Computed values

P63/mmc Mg(10-10) on I4/mmm Ca4P2O(001) by r2SCAN+rVV10 with HSE06 band edges (remark: this method failed a lab check: a barrier's change between two metals on one substrate) => n-type Schottky barrier height 0.417 eV, p-type Schottky barrier height 1.62 eV
Cu$_{5}$Pd$_{7}$Y [Imm2, #44] by r²SCAN => hyperbolic spectral bandwidth Δ(ħω) 0.00 eV, mean interband ε″ (800–2500 nm) 37
LaAlBr6 [Fm-3m] by AM05 => lowest Γ-point phonon frequency excluding acoustic modes (imaginary reported as negative) -38.75 cm-1
InZn$_{2}$Mg$_{5}$ [I4/mcm, #140] by r²SCAN => mean net atomic charge of Mg from Bader analysis 1.41 e, mean net atomic charge of Zn from Bader analysis -2.12 e, mean net atomic charge of In from Bader analysis -2.84 e
MnCu$_{2}$O$_{4}$ [I4$_{1}$/amd, #141] by r2SCAN+U => formation enthalpy -1.10 eV/atom
Ru$_{2}$YP$_{2}$ [I4/mmm, #139] by r²SCAN => square root of the per-axis mean-square displacement (MSD) of Y at 0 K 0.039 angstrom, square root of the per-axis mean-square displacement (MSD) of Ru at 0 K 0.032 angstrom, square root of the per-axis mean-square displacement (MSD) of P at 0 K 0.043 angstrom
Mn2CoIn [F-43m], Zn substituting for Co, 1 in 8 by PBEsol+DMFT => largest local d moment surviving at long times in the paramagnet 3.642 μ_B, largest instantaneous d-shell magnetic moment 3.781 μ_B
Nb$_{3}$FeBi$_{6}$O$_{18}$ [P1, #1] by r2SCAN+U => stiffness matrix element C$_{24}$ -4.7 GPa, stiffness matrix element C$_{25}$ -3.6 GPa, stiffness matrix element C$_{26}$ 1.9 GPa, stiffness matrix element C$_{34}$ -3.8 GPa, stiffness matrix element C$_{35}$ 2.2 GPa, stiffness matrix element C$_{36}$ 3.8 GPa